First-principles data

According to r²SCAN+rVV10, Ba3Bi2MgO9 [P-3m1, #164] has a magnetic moment of 0.0 μ_B/atom.

According to r2SCAN meta-GGA, the (001) surface plane of CsC2N3 [Pbcm, #57] has a γ_surf of 0.1 J/m2.

According to r²SCAN+rVV10, AlSnBrCl4 [C2/m, #12] (remark: has imaginary modes) has a largest imaginary phonon frequency of -37 cm-1, a frequency of the highest phonon mode of 536 cm-1 and a maximum longitudinal phonon frequency at the Gamma point of 536 cm-1.

At the r2SCAN meta-GGA level, Ag3Al5 [Cm, #8] shows a free-carrier plasma frequency of 6.40 eV, a Fermi velocity vF (rms) of 10.9 ×10⁵ m/s, a resistivity–mean free path product (ρλ) of 14.0 ×10⁻¹⁶ Ω m², a lowest free-carrier plasma energy of 6.28 eV, a largest principal value of ωp of 6.58 eV and a ρ0λ along the best axis of 12.5 ×10⁻¹⁶ Ω m².

At the HSE06 hybrid DFT level, the (0001) surface plane of SiAsTe3 [R-3, #148] (3 Te termination above Si, from the bulk band edges) shows a surface EA of 3.9 eV.

According to r²SCAN+rVV10, K2GeSe3 [P-1] (at 300 K) has a median mean free path of heat carriers of 9.5 nm, a median group velocity of heat-carrying phonons of 1.4 km s⁻¹ and a κ-weighted median phonon relaxation time of 5.5 ps.

According to OFR2, neutral Se_Te (site 1 of 4) in Hf3Zr2Se6Te4 [P3m1, #156] (45-atom simulation cell) has an average DOS within approximately ±0.4 eV of the Fermi level of 0.214 states/eV per atom.

According to r²SCAN + SOC, LiYSeS [R3m] has a r²SCAN bandgap including SOC of 2.11 eV.

According to r2SCAN meta-GGA, Cs4AuF [Cmcm, #63] has a NN Cs–F separation of 2.80 Å and a NN Cs–Au separation of 3.62 Å.

According to r²SCAN+U, RbAg2FeV2O8 [P-3, #147] has a G of 35 GPa and a Young's modulus E of 94 GPa.

According to r²SCAN shifted to the HSE06 gap, Ca3Ga2Si3O12 [Ia-3d, #230] has a direct absorption onset at α = 10 μm⁻¹ of 7.80 eV, an α_dir(589 nm) of 0.00 per μm and a maximum theoretical PV efficiency for a 0.5-micrometer-thick absorber (direct absorption only) of 0.0 %.

At the r2SCAN meta-GGA level, Cr5RhIr6 [Immm] shows a free-carrier plasma frequency of 3.65 eV, a Fermi velocity vF (rms) of 2.94 ×10⁵ m/s, a resistivity–mean free path product (ρλ) of 12.2 ×10⁻¹⁶ Ω m², a lowest free-carrier plasma energy of 3.12 eV, a largest principal value of ωp of 4.41 eV and a ρ0λ along the best axis of 8.49 ×10⁻¹⁶ Ω m².